According to r²SCAN, Ca3PbH2 in Cmcm has a lead 6s occupation number per atom of 1.8, a Pb 6s-band center vs. VBM (occupied states) of -7.88 eV, a lead 6p occupation number per atom of 4.5, a Pb 6p-band center vs. VBM (occupied states) of -0.97 eV, a hydrogen 1s occupation number per atom of 1.7 and a H 1s-band center vs. VBM (occupied states) of -4.22 eV. According to r²SCAN, CaLaB5O10 in P21/c, No. 14 has a lanthanum 5d occupation number per atom of 1.0, a La 5d-band center vs. VBM (occupied states) of -2.79 eV, a lanthanum 4f occupation number per atom of 0.2, a La 4f-band center vs. VBM (occupied states) of -1.89 eV, a boron 2p occupation number per atom of 1.1 and a B 2p-band center vs. VBM (occupied states) of -5.08 eV. At the r2SCAN+rVV10 level, hafnium disulphide in P63/mmc, No. 194 shows a hafnium 5d occupation number per atom of 2.6, a sulfur 3p occupation number per atom of 4.6 and a S 3p-band center vs. VBM (occupied states) of -2.38 eV. According to r²SCAN, CaSc2GaO in P4/mmm has an oxygen 2p occupation number per atom of 5.1 and a mean energy of the filled oxygen 2p states measured from the Fermi level of -6.72 eV.